Simulation summary

Compound	Space group	lab value	Method	Remark	Result
SrTmIO₆	P3̄1c	-	DFT-r2SCAN	4f levels left out	energy above hull (E_hull) 0.0 meV/atom; ρ 5.87 g/cm3; energy of formation including the spin-orbit interaction -2.110 eV/atom
CaSn₃Br₈	R3̄m	-	r²SCAN+rVV10	-	energy above hull (E_hull) 36 meV/atom; cohesive energy 3.20 eV/atom; ρ 4.27 g/cm3; energy of formation including the spin-orbit interaction -1.152 eV/atom
Na₂BaPbCl₆	R3	-	r²SCAN+rVV10	-	energy above hull (E_hull) 64 meV/atom; cohesive energy 3.69 eV/atom; ρ 3.55 g/cm3; energy of formation including the spin-orbit interaction -2.111 eV/atom
Cd(NH₃)₂I₂	C2/m	Cd(NH3)2I2 (phase not stated): formation enthalpy = -104 kcal/mol, or -0.41 eV/atom (298 K)	r²SCAN+rVV10	-	energy above hull (E_hull) 0.0 meV/atom; cohesive energy 3.06 eV/atom; ρ 3.83 g/cm3; energy of formation including the spin-orbit interaction -0.525 eV/atom